Ti2Mo2C3 (#12) by r2SCAN => rigidity modulus 157 GPa, Young's modulus of elasticity 385 GPa, transverse contraction ratio 0.23, mass per unit volume 6.78 g/cm³, bulk modulus 233 GPa, universal anisotropy index (5G_V/GR + KV/KR − 6) 0.24
PdIn2Ga3 (#194) by r2SCAN => rigidity modulus 18.8 GPa, Young's modulus of elasticity 52.0 GPa, transverse contraction ratio 0.38, mass per unit volume 7.95 g/cm³, bulk modulus 71.2 GPa, universal anisotropy index (5G_V/GR + KV/KR − 6) 0.69